Bi₄Cs₆O₉ in P-1, No. 2 | r2SCAN | electron occupation of the 5p subshell per cesium atom 5.9 | centroid of the occupied Cs 5p PDOS (E_VBM = 0) -7.48 eV | electron occupation of the 6s subshell per bismuth atom 1.5 | centroid of the occupied Bi 6s PDOS (E_VBM = 0) -8.34 eV | electron occupation of the 6p subshell per bismuth atom 1.7 | centroid of the occupied Bi 6p PDOS (E_VBM = 0) -2.63 eV
ZrHfCa₂Sb₄ in P2/m, No. 10, neutral Ca vacancy defect (site 1 of 2), 32-atom cell, chemical potentials of the pure elements | MS-PBEl (remark: doubtful: it includes the strain energy of another functional's geometry) | energy of formation 3.04 eV
AlBa₂O₄ in I4/mmm, No. 139 | PBEsol | D(E) averaged from about 0.2 eV below to about 0.2 eV above E_F 1.008 states/eV per atom | Voigt–Reuss–Hill shear modulus 43.77 GPa | Young's modulus (Voigt–Reuss–Hill average) 114.5 GPa | elastic stiffness coefficient c11 160.0 GPa | elastic stiffness coefficient c12 71.23 GPa | elastic stiffness coefficient c13 69.00 GPa
Zr3BiTe in P21/m | r2SCAN+rVV10 | density of states at the Fermi level 0.57 per eV per atom
LaBO3 in R3m | r2SCAN | energy separation between the two highest valence bands 0.70 eV
InGa3S4 in P3m1, (10-17) surface | r2SCAN+rVV10 (remark: may be polar) | surface energy 0.75 J/m2
CoBO₃ in R-3c, No. 167, C replacing O, at the chemical potentials of the host's decomposition phases | r2SCAN with HSE06 band edges (remark: further charges may be stable) | formation energy at the VBM for charge state 0 7.33 eV
WNb₃Se₈ in Cm, No. 8 | r2SCAN+rVV10 | bulk modulus K 47 GPa